Calculations on AgLaYAl (F-43m) with MACE-MPA-0 (machine-learned potential) yield a longitudinal sound speed in the polycrystalline material of 3.901 km/s, a polycrystalline transverse sound velocity of 2.093 km/s and a Debye characteristic temperature from elastic data of 234.5 K.

Calculations on intermetallic YAl (Pm-3m, No. 221) with PET-OMAD-S (machine-learned potential) yield a longitudinal sound speed in the polycrystalline material of 5.061 km/s, a polycrystalline transverse sound velocity of 2.920 km/s and a Debye characteristic temperature from elastic data of 341.2 K.

Calculations on Ti8CO (Fm-3m) with PBEsol yield a longitudinal sound speed in the polycrystalline material of 7.557 km/s, a polycrystalline transverse sound velocity of 4.214 km/s and a Debye characteristic temperature from elastic data of 576.4 K.

With PBEsol, we obtain for the hafnium zirconium nitride HfZrN (Pmn21, No. 31) a longitudinal sound speed in the polycrystalline material of 5.582 km/s, a polycrystalline transverse sound velocity of 3.041 km/s and a Debye characteristic temperature from elastic data of 406.0 K.

With PET-MAD-S 1.6 (machine-learned potential), we obtain for the rubidium zinc mercury fluoride Rb2ZnHgF6 (Fm-3m, No. 225) a longitudinal sound speed in the polycrystalline material of 4.184 km/s, a polycrystalline transverse sound velocity of 2.028 km/s and a Debye characteristic temperature from elastic data of 269.1 K.

Calculations on Cd1 S1 Se2 Te1 Zn3 (Pm, No. 6) with PBEsol yield a longitudinal sound speed in the polycrystalline material of 4.084 km/s, a polycrystalline transverse sound velocity of 2.091 km/s and a Debye characteristic temperature from elastic data of 240.8 K.

Calculations on the iron cobalt sulfide FeCo2S4 (C2/m, No. 12) with r²SCAN (remark: doubtful: it relaxed to a cell whose proportions differ from the given one's by over 8%) yield a longitudinal sound speed in the polycrystalline material of 5.209 km/s, a polycrystalline transverse sound velocity of 3.370 km/s and a Debye characteristic temperature from elastic data of 448.4 K.